DFT results

At the r²SCAN level, MnInCr4S8 (F-43m) (at 300 K) shows a frequency ω at which the normalized cumulative κL of 100 nm grains reaches 50% of 68 1/cm and a frequency ω at which the normalized cumulative κL of 100 nm grains reaches 90% of 183 1/cm. According to r²SCAN, La3ScS6 (Pnnm) (at 300 K) has a frequency ω at which the normalized cumulative κL of 100 nm grains reaches 50% of 61 1/cm and a frequency ω at which the normalized cumulative κL of 100 nm grains reaches 90% of 149 1/cm. According to r²SCAN, calcium manganese nitride (Ca3MnN3) (Cmcm) (at 600 K) has a frequency ω at which the normalized cumulative κL of 100 nm grains reaches 50% of 108 1/cm and a frequency ω at which the normalized cumulative κL of 100 nm grains reaches 90% of 247 1/cm. According to r²SCAN, ordered Mg0.5Hg0.5O (R-3m) (at 300 K) has a frequency ω at which the normalized cumulative κL of 100 nm grains reaches 50% of 110 1/cm and a frequency ω at which the normalized cumulative κL of 100 nm grains reaches 90% of 270 1/cm. According to r²SCAN, La2HfO5 (Pnma) (at 600 K) has a frequency ω at which the normalized cumulative κL of 100 nm grains reaches 50% of 60 1/cm and a frequency ω at which the normalized cumulative κL of 100 nm grains reaches 90% of 177 1/cm.